First-principles data

a photodiode's simulation (drift-diffusion, with HSE06's gap and AMSET on r2SCAN's bands) gives hexagonal BaAl2O4 (P63) (wavelength: 193, thickness: 2000, diameter: 50, bias: 3, gap: HSE06, bands: semilocal) a quantum efficiency under 193 nm illumination of 27 %.